{"formula": "Na4SnS4", "sg": "P-421c", "xc": "DFT (r2SCAN)", "electron density-of-states effective mass [m₀]": 0.36, "conduction-band effective DOS at 300 K [cm^-3]": 5.5e+18, "energy separation to the next conduction band [eV]": 0.41, "hole effective mass mp* [m₀]": 1.5, "hole DOS effective mass [m₀]": 2.5, "effective valence band density of states (300 K) [cm^-3]": 1e+20}